DFT results

r²SCAN with HSE06 band edges predicts that As on Si's site in BaSi7P10 in P1 (site 1a at 0.41 0.3 0.74, in the growth that favours it most) has a defect formation energy with E_F halfway between the VBM and CBM of 0.92 eV.
HSE06 gives monoclinic intermetallic Nb2Mo5 in C2/m, no. 12 a theoretical E_gap of 0.0 eV.
rev-vdW-DF2 gives a neutral H interstitial in Sc6NbO12 in R-3 (38-atom cell, from the pure elements) (remark: doubtful: it includes the strain energy of another functional's geometry) a formation energy E_f of -1.9 eV.
PET-OMat-S (machine-learned potential) gives NaMoTl2F6 in Fm-3m (-1% biaxial strain in the (111) plane) a lowest zone-center optical phonon frequency (negative if imaginary) of -42.02 cm-1.
HSE06 predicts that the (100) face of monoclinic Ca3Ag2F8 (calcium silver fluoride) in P2/m, no. 10 (20.0 Å film) (remark: doubtful: the cell may not be fully relaxed) has a theoretical E_gap of 3.7 eV.
r2SCAN predicts that the hexagonal rhenium(VI) oxide (10-10) surface in P6/mmm, no. 191 (9.3 Å film) has a WF of 6.7 eV. In experiments on ReO3 (Pm-3m), the work function is 6.75 eV (film, polycrystalline).
r2SCAN predicts that Pt in Fm-3m (no spin) has a calculated density of 21.18 g/cc, a cohesion energy of 5.68 eV atom⁻¹ and a DOS at E_F of 1.916 per eV per atom. In the lab, Pt (cubic, Fm-3m) shows a density of 21450 kg/m³ (293 K). In the lab, Pt (fcc, Fm-3m) shows a cohesive energy of 564 kJ/mol, or 5.85 eV per atom.
r2SCAN gives orthorhombic Ni6B2As in Immm, no. 71 an absorptive part of the interband relative permittivity at 0.5 eV of 99, an absorptive part of the interband relative permittivity at 0.75 eV of 65, an absorptive part of the interband relative permittivity at 1 eV of 38, an absorptive part of the interband relative permittivity at 1.25 eV of 28, an absorptive part of the interband relative permittivity at 1.5 eV of 24 and an absorptive part of the interband relative permittivity at 2 eV of 18.
r²SCAN+U gives rhombohedral Fe3SbP6O24 in R3, no. 146 a modulus of rigidity of 32.0 GPa, an elastic modulus of 76.3 GPa, a Poisson's ratio ν of 0.19, a calculated density of 3.17 g/cc, a B of 41.1 GPa and an elastic anisotropy index Aᵁ of 0.38.
r2SCAN predicts that triclinic WZn3Mg5Si3O17 in P1, no. 1 has a calculated density of 4.46 g/cc, an energy above the convex hull of competing phases of 103 meV/atom and a cohesion energy of 5.46 eV atom⁻¹.
r²SCAN+rVV10 shifted to the HSE06 gap predicts that monoclinic NbRb2I4Br2 in C2/m, no. 12 has a refractive index n (λ → ∞) of 2.13, an ε_inf of 4.53, a real part of the complex refractive index at 589 nm of 2.34, a birefringence in the long-wavelength limit of 0.055, a birefringence Δn at 589 nm of 0.130 and a direct absorption edge (α = 1 μm⁻¹) of 2.60 eV.
r2SCAN gives rhombohedral intermetallic La3Co7Cu2 in R-3m, no. 166 a d_NN(Co–Co) of 2.47 Å, a distance between the nearest cobalt and copper atoms of 2.53 Å, a distance between the nearest lanthanum and copper atoms of 2.88 Å and a distance between the nearest lanthanum and cobalt atoms of 2.95 Å.
r²SCAN+rVV10 predicts that Fm-3m LaSb(100) on F-43m BN(110) (remark: this method failed a lab check: work of separation) has an interfacial work of separation of 0.51 J m⁻².
PET-OMat-S (machine-learned potential) predicts that tetragonal Cd4SbAsCl2 in I-4, no. 82 has an average volume per atom of 33 Å³ per atom.
r2SCAN gives orthorhombic intermetallic TaNiRuRh in Pmmm, no. 47 an absorptive part of the interband relative permittivity at 3 eV of 25 and an absorptive part of the interband relative permittivity at 5 eV of 10.
RPA+ on HSE06's orbitals predicts that diffusion of interstitial Cu in carborundum (3C, charge state +1) (remark: this method missed its lab check) has an energy barrier for migration in three dimensions of 1.71 eV.